Simulation summary

tetragonal HgMgP4Sn2 (I-4), V_Hg defect by r2SCAN+rVV10 with HSE06 band edges (remark: further charges may be stable) → 0–0 transition energy for electron capture starting from charge state +1 0.74 eV, relaxation energy E_rel (electron capture, initial charge +1) 0.31 eV, mean energy of the phonons coupled to electron capture by a center of charge +1 21 meV, HR factor S, lower limit (e⁻ capture, charge state +1) 15.1, classical barrier for electron capture by multiphonon emission at a center of charge +1 0.14 eV, luminescence peak if a centre of charge +1 captures an electron radiatively 0.42 eV
K2AuP (Cmcm), Mn on Au's site by r2SCAN+rVV10 with HSE06 band edges → 0–0 transition energy for electron capture starting from charge state +1 0.76 eV, relaxation energy E_rel (electron capture, initial charge +1) 0.20 eV, luminescence peak if a centre of charge +1 captures an electron radiatively 0.56 eV, PL FWHM (300 K, electron capture, initial charge +1) 0.24 eV
tetragonal thorium(IV) chloride (I41/amd), Y_Th defect by r2SCAN+rVV10 with HSE06 band edges (remark: further charges may be stable) → 0–0 transition energy for electron capture starting from charge state 0 3.96 eV, relaxation energy E_rel (electron capture, initial charge 0) 1.61 eV, mean energy of the phonons coupled to electron capture by a center of charge 0 27 meV, HR factor S, lower limit (e⁻ capture, charge state 0) 58.9, classical barrier for electron capture by multiphonon emission at a center of charge 0 0.86 eV, luminescence peak if a centre of charge 0 captures an electron radiatively 2.35 eV
orthorhombic germanium diselenide (Fdd2), Al_Ge defect, site 8a: 0 0 0 by r2SCAN+rVV10 with HSE06 band edges (remark: further charges may be stable) → 0–0 transition energy for electron capture starting from charge state 0 1.72 eV, relaxation energy E_rel (electron capture, initial charge 0) 0.32 eV, mean energy of the phonons coupled to electron capture by a center of charge 0 29 meV, classical barrier for electron capture by multiphonon emission at a center of charge 0 1.51 eV, luminescence peak if a centre of charge 0 captures an electron radiatively 1.40 eV, PL FWHM (300 K, electron capture, initial charge 0) 0.32 eV
rhombohedral KPt2S3 (R-3m), Cl_S defect by r2SCAN with HSE06 band edges → ZPL for capture of a valence-band hole (initial charge state 0) 1.15 eV, reorganisation energy λ for hole capture by a centre of charge 0 0.49 eV, mean phonon energy Eph for capture of a hole by the 0 charge state 23 meV, HR factor S, lower limit (h⁺ capture, charge state 0) 20.9, classical NMP hole-capture barrier (initial charge state 0) 0.23 eV, free-to-bound emission peak (radiative hole capture, initial q = 0) 0.66 eV
hawleyite (cadmium(II) sulfide), V_Cd defect by r2SCAN with HSE06 band edges (remark: further charges may be stable) → 0–0 transition energy for electron capture starting from charge state -1 0.94 eV, relaxation energy E_rel (electron capture, initial charge -1) 0.54 eV, mean energy of the phonons coupled to electron capture by a center of charge -1 18 meV, HR factor S, lower limit (e⁻ capture, charge state -1) 30.4, classical barrier for electron capture by multiphonon emission at a center of charge -1 0.08 eV, luminescence peak if a centre of charge -1 captures an electron radiatively 0.40 eV
ZrO2 (P42/nmc), interstitial Na by DD-RSH-CAM (remark: further charges may be stable) → ZPL for capture of a valence-band hole (initial charge state 0) 6.07 eV, reorganisation energy λ for hole capture by a centre of charge 0 0.94 eV, mean phonon energy Eph for capture of a hole by the 0 charge state 72 meV, HR factor S, lower limit (h⁺ capture, charge state 0) 13.0, classical NMP hole-capture barrier (initial charge state 0) 7.01 eV, free-to-bound emission peak (radiative hole capture, initial q = 0) 5.13 eV
β-silicon nitride, Ti_Si defect by r2SCAN with HSE06 band edges → ZPL for capture of a valence-band hole (initial charge state -1) 3.90 eV, reorganisation energy λ for hole capture by a centre of charge -1 0.76 eV, mean phonon energy Eph for capture of a hole by the -1 charge state 103 meV, HR factor S, lower limit (h⁺ capture, charge state -1) 7.4, classical NMP hole-capture barrier (initial charge state -1) 3.27 eV, free-to-bound emission peak (radiative hole capture, initial q = -1) 3.14 eV
rhombohedral gallium trifluoride (R-3c), Si_Ga defect by r2SCAN with HSE06 band edges (remark: further charges may be stable) → ZPL for capture of a valence-band hole (initial charge state 0) 7.02 eV, reorganisation energy λ for hole capture by a centre of charge 0 2.10 eV, mean phonon energy Eph for capture of a hole by the 0 charge state 60 meV, HR factor S, lower limit (h⁺ capture, charge state 0) 34.7, classical NMP hole-capture barrier (initial charge state 0) 2.89 eV, free-to-bound emission peak (radiative hole capture, initial q = 0) 4.92 eV
hexagonal S2Se4W3 (P-6m2), F_S defect by r2SCAN+rVV10 with HSE06 band edges (remark: The perfect crystal gains by a distortion that a defect or a carrier set off in another calculation, so it is probably unstable at 0 K, and these numbers are for the undistorted form) → 0–0 transition energy for electron capture starting from charge state +1 0.72 eV, relaxation energy E_rel (electron capture, initial charge +1) 0.45 eV, mean energy of the phonons coupled to electron capture by a center of charge +1 14 meV, HR factor S, lower limit (e⁻ capture, charge state +1) 33.1, classical barrier for electron capture by multiphonon emission at a center of charge +1 0.04 eV
rhombohedral Al3Cs2F12Li (R-3m), Al_Li defect by r2SCAN with HSE06 band edges (remark: further charges may be stable) → ZPL for capture of a valence-band hole (initial charge state 0) 7.82 eV, reorganisation energy λ for hole capture by a centre of charge 0 2.11 eV, mean phonon energy Eph for capture of a hole by the 0 charge state 55 meV, HR factor S, lower limit (h⁺ capture, charge state 0) 38.7, classical NMP hole-capture barrier (initial charge state 0) 3.86 eV, free-to-bound emission peak (radiative hole capture, initial q = 0) 5.71 eV
monoclinic titanium pyroarsenate (C2/c), Ti_As defect by r2SCAN with HSE06 band edges → 0–0 transition energy for electron capture starting from charge state 0 3.49 eV, relaxation energy E_rel (electron capture, initial charge 0) 1.17 eV, mean energy of the phonons coupled to electron capture by a center of charge 0 72 meV, HR factor S, lower limit (e⁻ capture, charge state 0) 16.4, classical barrier for electron capture by multiphonon emission at a center of charge 0 1.15 eV, luminescence peak if a centre of charge 0 captures an electron radiatively 2.32 eV
K2ZrSi3O9 (P63/m), K vacancy by r2SCAN with HSE06 band edges (remark: further charges may be stable) → 0–0 transition energy for electron capture starting from charge state 0 5.16 eV, relaxation energy E_rel (electron capture, initial charge 0) 1.54 eV, mean energy of the phonons coupled to electron capture by a center of charge 0 72 meV, HR factor S, lower limit (e⁻ capture, charge state 0) 21.3, classical barrier for electron capture by multiphonon emission at a center of charge 0 2.12 eV, luminescence peak if a centre of charge 0 captures an electron radiatively 3.62 eV
tetragonal Cd3Te4Zn (I-42m), Te_Zn defect by r2SCAN+rVV10 with HSE06 band edges (remark: further charges may be stable) → 0–0 transition energy for electron capture starting from charge state +1 1.22 eV, relaxation energy E_rel (electron capture, initial charge +1) 0.39 eV, mean energy of the phonons coupled to electron capture by a center of charge +1 14 meV, HR factor S, lower limit (e⁻ capture, charge state +1) 27.5, classical barrier for electron capture by multiphonon emission at a center of charge +1 0.44 eV, luminescence peak if a centre of charge +1 captures an electron radiatively 0.83 eV
rhombohedral AsCdInS (R3m), V_As defect by r2SCAN+rVV10 with HSE06 band edges (remark: further charges may be stable) → ZPL for capture of a valence-band hole (initial charge state 0) 0.63 eV, reorganisation energy λ for hole capture by a centre of charge 0 0.42 eV, mean phonon energy Eph for capture of a hole by the 0 charge state 12 meV, HR factor S, lower limit (h⁺ capture, charge state 0) 34.7, classical NMP hole-capture barrier (initial charge state 0) 0.02 eV
tetragonal As2BeGe (I-42d), Ge_As defect by r2SCAN with HSE06 band edges → 0–0 transition energy for electron capture starting from charge state 0 1.06 eV, relaxation energy E_rel (electron capture, initial charge 0) 0.16 eV, mean energy of the phonons coupled to electron capture by a center of charge 0 51 meV, HR factor S, lower limit (e⁻ capture, charge state 0) 3.2, classical barrier for electron capture by multiphonon emission at a center of charge 0 1.26 eV, luminescence peak if a centre of charge 0 captures an electron radiatively 0.90 eV
hexagonal GaN3Sr3 (P63/m), Mn_Ga defect by r2SCAN with HSE06 band edges (remark: further charges may be stable; Its formation energy is below zero at every Fermi level, so either the crystal takes up this defect in bulk, or a competing phase that would limit it isn't listed) → ZPL for capture of a valence-band hole (initial charge state +1) 0.83 eV, reorganisation energy λ for hole capture by a centre of charge +1 0.43 eV, mean phonon energy Eph for capture of a hole by the +1 charge state 71 meV, HR factor S, lower limit (h⁺ capture, charge state +1) 6.0, classical NMP hole-capture barrier (initial charge state +1) 0.10 eV
monoclinic strontium gallate (P21/c), Ga_Sr defect, 4e Wyckoff site, (x, y, z) = (0.22, 0.61, 0.23) by DD-RSH-CAM → ZPL for capture of a valence-band hole (initial charge state 0) 3.90 eV, reorganisation energy λ for hole capture by a centre of charge 0 1.44 eV, mean phonon energy Eph for capture of a hole by the 0 charge state 62 meV, classical NMP hole-capture barrier (initial charge state 0) 1.04 eV, free-to-bound emission peak (radiative hole capture, initial q = 0) 2.45 eV, emission bandwidth at 300 K for hole capture by a center of charge 0 0.77 eV
orthorhombic BLa3N2O3 (Pnma), V_N defect, Wyckoff 4c, x = 0.24, y = 0.25, z = 0.3 by r2SCAN with HSE06 band edges (remark: further charges may be stable) → ZPL for capture of a valence-band hole (initial charge state +2) 1.30 eV, classical NMP hole-capture barrier (initial charge state +2) 0.00 eV
rhombohedral zirconium nitride bromide (R-3m), C_N defect by r2SCAN+rVV10 with HSE06 band edges (remark: further charges may be stable) → 0–0 transition energy for electron capture starting from charge state 0 1.47 eV, relaxation energy E_rel (electron capture, initial charge 0) 0.50 eV, mean energy of the phonons coupled to electron capture by a center of charge 0 53 meV, HR factor S, lower limit (e⁻ capture, charge state 0) 9.6, classical barrier for electron capture by multiphonon emission at a center of charge 0 0.46 eV, luminescence peak if a centre of charge 0 captures an electron radiatively 0.96 eV
hexagonal Bi2O9Si3 (P63/m), N_O defect, 12i site at (0.08, 0.66, 0.61) by r2SCAN with HSE06 band edges → 0–0 transition energy for electron capture starting from charge state 0 3.17 eV, mean energy of the phonons coupled to electron capture by a center of charge 0 60 meV
benitoite-type KMgO9P3, Li_Mg defect by r2SCAN with HSE06 band edges (remark: further charges may be stable) → 0–0 transition energy for electron capture starting from charge state 0 5.15 eV, relaxation energy E_rel (electron capture, initial charge 0) 1.41 eV, mean energy of the phonons coupled to electron capture by a center of charge 0 94 meV, HR factor S, lower limit (e⁻ capture, charge state 0) 15.0, classical barrier for electron capture by multiphonon emission at a center of charge 0 2.48 eV, luminescence peak if a centre of charge 0 captures an electron radiatively 3.74 eV
monoclinic AsCdCsSe3 (P21/c), F_Se defect, 4e Wyckoff site, (x, y, z) = (0.21, 0.11, 0.47) by r2SCAN+rVV10 with HSE06 band edges (remark: further charges may be stable) → ZPL for capture of a valence-band hole (initial charge state -1) 1.51 eV, reorganisation energy λ for hole capture by a centre of charge -1 0.69 eV, mean phonon energy Eph for capture of a hole by the -1 charge state 17 meV, HR factor S, lower limit (h⁺ capture, charge state -1) 41.1, classical NMP hole-capture barrier (initial charge state -1) 0.25 eV, free-to-bound emission peak (radiative hole capture, initial q = -1) 0.83 eV
orthorhombic CaO5Ti2 (Pbam), Ca_i defect by r2SCAN with HSE06 band edges (remark: further charges may be stable) → ZPL for capture of a valence-band hole (initial charge state +1) 3.59 eV, reorganisation energy λ for hole capture by a centre of charge +1 0.63 eV, mean phonon energy Eph for capture of a hole by the +1 charge state 81 meV, HR factor S, lower limit (h⁺ capture, charge state +1) 7.8, classical NMP hole-capture barrier (initial charge state +1) 3.45 eV, free-to-bound emission peak (radiative hole capture, initial q = +1) 2.95 eV